PBEsol predicts that CuRuTi2 (Fm-3m) has a DOS near EF (about ±0.2 eV) of 0.790 states/eV per atom, a Fermi-surface average of vF of 3.216 10⁵ m/s, a G_VRH of 42.98 GPa, an E_Hill of 119.8 GPa, an elastic stiffness c11 of 208.3 GPa and an elastic stiffness c12 of 177.0 GPa. r2SCAN+SOC gives NbS5SeSn2 (P3m1) a DOS near EF (about ±0.2 eV) of 0.263 states/eV per atom. WC predicts that CoIrTa (Cmcm) (same cell size and shape as TaCoNi) has a DOS near EF (about ±0.2 eV) of 0.779 states/eV per atom. EV93 gives the (110) surface of Ba4InMg (P4/mmm) (6.0 Å slab) (remark: doubtful) a DOS near EF (about ±0.2 eV) of 1.212 states/eV per atom. MS-PBEl predicts that Cu2GeHgSSeTe2 (Cm) has a DOS near EF (about ±0.2 eV) of 0.085 states/eV per atom. r2SCAN+SOC predicts that the (001) surface of AuPd8Zn2 (C2/m) (11.8 Å slab) has a DOS near EF (about ±0.2 eV) of 0.801 states/eV per atom. HSE06+D3(BJ) predicts that S2SeSn2Te (P3m1) (uniaxial [1-100] strain of -1%) has a DOS near EF (about ±0.2 eV) of 0.129 states/eV per atom, a total energy per atom referenced to zero strain of 0.604 meV/atom and an applied uniaxial stress (σ > 0 for tension) of -0.707 GPa. PBEsol gives rock-salt VC (Fm-3m) a DOS near EF (about ±0.2 eV) of 0.542 states/eV per atom and a Fermi-surface average of vF of 4.827 10⁵ m/s. r²SCAN predicts that Ge4Ni2TiZr (P4mm) (P = 20 GPa) has a DOS near EF (about ±0.2 eV) of 0.607 states/eV per atom. TPSS predicts that nickel monoboride (I4_1/amd) has a DOS near EF (about ±0.2 eV) of 0.564 states/eV per atom and an energy relative to the Cmcm phase of 15.52 meV/atom. PBEsol gives Al4BN2P3 (I-4m2) a DOS near EF (about ±0.2 eV) of 0.134 states/eV per atom. MGGAC predicts that Mo2Ni7 (C2/m) has a DOS near EF (about ±0.2 eV) of 0.874 states/eV per atom. mBEEF predicts that B19 PtV has a DOS near EF (about ±0.2 eV) of 0.941 states/eV per atom and a Fermi-surface average of vF of 3.362 10⁵ m/s. vdW-DF3-opt2 gives Cu3AlS4 (I-42m) (+2.25% uniaxial strain along [001]) a DOS near EF (about ±0.2 eV) of 0.679 states/eV per atom. HSE06 gives the (110) surface of CoGe4La2Pt (Amm2) (4.6 Å slab) a DOS near EF (about ±0.2 eV) of 0.441 states/eV per atom. HSE06 predicts that the (110) surface of CuNb5 (P4/mmm) (9.3 Å slab) has a DOS near EF (about ±0.2 eV) of 0.700 states/eV per atom. LDA gives 1T-niobium ditelluride (P-3m1) (uniaxial [11-20] strain of -2.4%) a DOS near EF (about ±0.2 eV) of 0.681 states/eV per atom and a Fermi-surface average of vF of 4.334 10⁵ m/s. HSE06 predicts that Ga2La (P6/mmm) (same cell size and shape as CaGa2) (remark: doubtful: it relaxed to a cell whose proportions differ from the given one's by over 8%) has a DOS near EF (about ±0.2 eV) of 0.392 states/eV per atom and a Fermi-surface average of vF of 6.268 10⁵ m/s. MS2 predicts that CuSn2 (Fm-3m) (remark: doubtful) has a DOS near EF (about ±0.2 eV) of 0.481 states/eV per atom and a Fermi-surface average of vF of 10.89 10⁵ m/s. PBEsol gives Co4CuTa (F-43m) a DOS near EF (about ±0.2 eV) of 1.331 states/eV per atom, a spin polarization near EF of -53.40 %, a G_VRH of 103.3 GPa, an E_Hill of 271.4 GPa, an elastic stiffness c11 of 367.5 GPa and an elastic stiffness c12 of 181.2 GPa. PBEsol+SOC predicts that La3ScPt4 (P4/mmm) (on the lattice of Ca3ScPt4) (remark: doubtful) has a DOS near EF (about ±0.2 eV) of 0.705 states/eV per atom. r²SCAN gives Cu3Zn4 (I4/mmm) (uniaxial [110] strain of -1.5%) a DOS near EF (about ±0.2 eV) of 0.218 states/eV per atom, a total energy per atom referenced to zero strain of 1.091 meV/atom and an applied uniaxial stress (σ > 0 for tension) of -1.413 GPa. WC predicts that BaMgPd2Zn2 (P-3m1) (+1% biaxial strain in the (11-20) plane) has a DOS near EF (about ±0.2 eV) of 0.404 states/eV per atom, a total energy per atom referenced to zero strain of 1.060 meV/atom and a mean in-plane stress (negative in compression) of 0.757 GPa. r2SCAN+D3(BJ) predicts that ZrTi2Se6 (P-3m1) (-3.6% uniaxial strain along [1-100], other dimensions held) has a DOS near EF (about ±0.2 eV) of 0.193 states/eV per atom, a total energy per atom referenced to zero strain of 11.21 meV/atom and an applied uniaxial stress (σ > 0 for tension) of -4.491 GPa. PBEsol predicts that Fe4NiPd3 (I4/mmm) (+1.6% (001) biaxial strain) has a DOS near EF (about ±0.2 eV) of 0.687 states/eV per atom, a spin polarization near EF of -60.91 %, a maximum local spin moment of 2.840 μB, a total energy per atom referenced to zero strain of 5.616 meV/atom and a mean in-plane stress (negative in compression) of 4.449 GPa. SOGGA gives SiTiZn2 (P4/mmm) (+1% (001) biaxial strain) a DOS near EF (about ±0.2 eV) of 0.295 states/eV per atom, a Fermi-surface average of vF of 6.380 10⁵ m/s, a total energy per atom referenced to zero strain of 2.166 meV/atom and a mean in-plane stress (negative in compression) of 2.764 GPa. HSE06 predicts that Ag5Si3 (C2/m) has a DOS near EF (about ±0.2 eV) of 0.265 states/eV per atom. LAK predicts that AlAgZn (P-6m2) has a DOS near EF (about ±0.2 eV) of 0.366 states/eV per atom. LDA gives CuLiTi4 (Cmmm) a DOS near EF (about ±0.2 eV) of 0.764 states/eV per atom. PBEsol predicts that CSi3Sn6 (I-4m2) (remark: doubtful) has a DOS near EF (about ±0.2 eV) of 0.185 states/eV per atom. r2SCAN+SOC predicts that Sb2Zr3 (R-3m) has a DOS near EF (about ±0.2 eV) of 0.876 states/eV per atom. rev-vdW-DF2 gives Nb2PtS4Se2 (P3m1) a DOS near EF (about ±0.2 eV) of 0.509 states/eV per atom.